DFT results

When a F_O center in HP-clinoenstatite MgSiO3 is calculated with the study of a defect in HSE06 (with r²SCAN's lattice and size correction), the HSE06 donor transition level of the dopant below the conduction-band minimum is 1.26 eV, the defect acceptor charge transition level (CTL) relative to EV from the HSE06 hybrid functional is 5.39 eV and the deepest defect transition level measured from the nearer of the VBM and CBM (HSE06) is 1.26 eV.
We ran the study of a defect in HSE06 (with r²SCAN+rVV10's lattice and size correction) on a F_O center in C6H5O4N3 (#14) and found that its HSE06 donor transition level of the dopant below the conduction-band minimum is 2.09 eV, its defect acceptor charge transition level (CTL) relative to EV from the HSE06 hybrid functional is 2.65 eV and its deepest defect transition level measured from the nearer of the VBM and CBM (HSE06) is 0.73 eV.